[DFT-r2SCAN] YBeSiO₄(OH) (space group P2₁/c): density ρ = 3.87 g/cm³, formation energy with respect to competing phases = -31 meV per atom, atomization energy per atom = 6.25 eV per atom [lab value: density 3.88 g/cm³ (hingganite)]